Computed values

crystal & symmetry & method & average QTAIM atomic volume of Pb [Å3] & average QTAIM atomic volume of As [Å3] & average QTAIM atomic volume of S [Å3] & average QTAIM atomic volume of I [Å3] & average QTAIM atomic volume of Cl [Å3] \\
\hline
Pb$_4$As$_2$S$_6$ICl & #31 & r²SCAN+rVV10 & 24.7 & 19.2 & 26.0 & 40.2 & 30.5 \\